DFT results

CuSn₂ (space group Fm3̄m, no. 225); r²SCAN+SOC; cell volume V (12 atoms): 265.4 Å³
Cs₅K₃S₂Se₂ (space group Cm, no. 8); GGA-PBEsol; cell volume V: 998.3 Å³; number of atoms in the cell: 24
Sr2Mg12Au7 (space group P-6); r²SCAN; cell volume V (21 atoms): 453.6 Å³
Ba2CuO3 (space group Immm); MACE-MPA-0 (machine-learned potential); cell volume V: 210.2 Å³; number of atoms in the cell: 12; volume per atom: 17.52 Å³
rucklidgeite (PbBi₂Te₄); r²SCAN+rVV10; cell volume V (hexagonal axes, Z = 3): 727.0 Å³; volume per atom: 34.62 Å³
KTl₃CrF₅ (space group R32, no. 155); r²SCAN+U; cell volume V (hexagonal axes): 710.7 Å³; number of formula units Z: 3
TiV₃B₄ (space group Pmm2, no. 25); GGA-PBEsol; cell volume V (8 atoms): 73.60 Å³
Cd₆S₃SeTe₂ (space group P3m1, no. 156); GGA-PBE; cell volume V (12 atoms): 359.7 Å³
wurtzite-stannite MgCu₂SiSe₄; HSE; cell volume V (Z = 2): 355.8 Å³
Na₃ErF₆ (space group R3, no. 146); r²SCAN; cell volume V (hexagonal axes): 423.6 Å³; number of atoms in the cell: 30
Ga₆GeAs₄TeSe₄ (space group P1, no. 1); r²SCAN; cell volume V: 393.9 Å³; number of formula units Z: 1
Cu₃Zn₂O₅ (space group C2, no. 5); r²SCAN; cell volume V (Z = 16): 1790 Å³
AgCdGaTe₃ (space group P1, no. 1); GGA-PBEsol (remark: doubtful: it relaxed to a cell whose proportions differ from the given one's by over 8%); cell volume V: 188.0 Å³; number of formula units Z: 1
hcp Ir; MEAM (force field); cell volume V (2 atoms): 28.34 Å³
Sc₂FeIr₅B₂ (space group P4/mbm, no. 127); r²SCAN; cell volume V: 265.6 Å³; number of atoms in the cell: 20
SnSiC2 (space group P63mc); GGA-PBEsol; cell volume V: 104.7 Å³; number of formula units Z: 2
C₂₀H₂₄Cd₂Cl₄N₂O₄ (space group P1̄, no. 2); r²SCAN+rVV10; cell volume V (Z = 1): 603.7 Å³
tetragonal WSi₂; MACE-MPA-0 (machine-learned potential); cell volume V (6 atoms): 81.06 Å³
TaNb2Mo2Rh (space group I4mm); r²SCAN+SOC; cell volume V (24 atoms): 395.0 Å³
CdZnSi2P4 (space group I-4); r²SCAN; cell volume V: 321.1 Å³; number of formula units Z: 2
Ni₂InSn (space group Fm3̄m, no. 225); rSCAN; cell volume V (Z = 4): 245.2 Å³
Pt₅AuP (space group P4/mmm, no. 123); MS1; cell volume V: 106.0 Å³; number of atoms in the cell: 7; volume per atom: 15.14 Å³
antifluorite Li₂S; r²SCAN; cell volume V (12 atoms): 184.3 Å³
Ti₂SiC (space group P4/mmm, no. 123); GGA-PBEsol; cell volume V: 51.74 Å³; number of atoms in the cell: 4; volume per atom: 12.93 Å³
HgTe (space group F4̄3m, no. 216); GGA-PBE; cell volume V (8 atoms): 293.7 Å³
Ag₃Cu₂ (space group P4/nmm, no. 129); r²SCAN; cell volume V (Z = 2): 149.5 Å³; volume per atom: 14.95 Å³
ScFe (space group Pm3̄m, no. 221); r²SCAN; cell volume V: 34.02 Å³; number of formula units Z: 1
GaB₄N₅ (space group R3m, no. 160); SevenNet-0 (machine-learned potential); cell volume V (hexagonal axes, Z = 3): 208.5 Å³
GaIn₃N₄ (space group R3̄m, no. 166); PET-MAD-S 1.6 (machine-learned potential); cell volume V (hexagonal axes): 283.0 Å³; number of atoms in the cell: 24
Na₂YNpTe₄ (space group P2/m, no. 10); r²SCAN+rVV10; cell volume V: 255.8 Å³; number of formula units Z: 1
AgAuHgP₂ (space group Cmcm, no. 63); r²SCAN+rVV10; cell volume V: 420.8 Å³; number of formula units Z: 4; volume per atom: 21.04 Å³
SrAl₂O₄ (space group P2₁, no. 4); rVV10; cell volume V (28 atoms): 393.4 Å³; volume per atom: 14.05 Å³